{"formula": "Sn₆Pt₂Pd", "sg": "P3̄m1, trigonal", "xc": "r2SCAN", "volume of the unit cell [Å³]": 204.0, "number of atoms in the cell": 9}